Calculated properties

| compound | space group | case | method | result |
|---|---|---|---|---|
| rhombohedral sodium acid fluoride | No. 166 | negative charge carriers (e⁻) | r²SCAN + SOC | Seebeck coefficient at 600 K (doping 1e+18 per cm³) -523 μV/K; Seebeck coefficient at 600 K (doping 1e+19 per cm³) -327 μV/K; Seebeck coefficient at 600 K (doping 1e+20 per cm³) -146 μV/K |
| orthorhombic ZrTaIr$_{2}$ | No. 51 | - | r²SCAN | resistivity times mean free path along worst axis 17.9 ×10⁻¹⁶ Ω m² |
| tetragonal ThAsSe | No. 129 | - | r²SCAN | mean interband ε2 from 800 to 2500 nm 3.5 |
| orthorhombic Li$_{5}$Sr$_{2}$Ag$_{5}$ | No. 47 | - | r²SCAN | unscreened plasma energy of free electrons 4.66 eV; least unscreened plasma energy over polarisations 4.14 eV; lowest plasmon 4.18 eV; width of clear window above plasmon 0.06 eV; plasmonic quality −ε1/ε2 at 633 nm 2.1; sunlight absorbed by an opaque piece 20 % |